Computed values

We ran BEEF-vdW on Hf2Se [No. 194] and found that its conventional cell volume is 126.5 Å³ and its number of atoms in the cell is 6. When B2AsSb [No. 156] is calculated with r²SCAN+rVV10, the unit cell volume (Z = 1) is 63.35 Å³. When GaAlO3 [No. 161] is calculated with r2SCAN meta-GGA, the cell volume (hexagonal axes, Z = 6) is 271.2 Å³. When ZrGa3 [I4/mmm] is calculated with SevenNet-0 (machine-learned potential), the cell volume V is 140.9 Å³ and the number of formula units Z is 2. We ran r2SCAN meta-GGA on KHgF3 [No. 161] and found that its unit cell volume (hexagonal axes) is 522.9 Å³ and its number of atoms in the cell is 30. We ran GGA-PBEsol on Fr2AsIBr4 [No. 107] and found that its volume of the conventional unit cell is 661.1 Å³ and its number of atoms in the cell is 16. When K2RhF6 [No. 164] is calculated with r2SCAN meta-GGA, the volume of the conventional unit cell is 130.4 Å³ and the number of atoms in the cell is 9. We ran r2SCAN meta-GGA on half-Heusler TiRhSn and found that its cell volume V (Z = 4) is 231.8 Å³ and its volume per atom is 19.32 Å³. When Na5Sm4Si4O16F [No. 82] is calculated with r2SCAN meta-GGA, the unit cell volume is 755.4 Å³ and the number of formula units Z is 2. We ran HSE06+D3 on WMo3Se2S6 [No. 160] and found that its conventional cell volume (hexagonal axes) is 618.8 Å³, its number of atoms in the cell is 36 and its volume per atom is 17.19 Å³. When SnPt3S8 [No. 10] is calculated with HSE06+D3, the conventional cell volume is 241.1 Å³ and the number of formula units Z is 1. We ran HISS on Cu2CdGeSTe3 [No. 8] and found that its unit cell volume is 418.1 Å³ and its number of atoms in the cell is 16.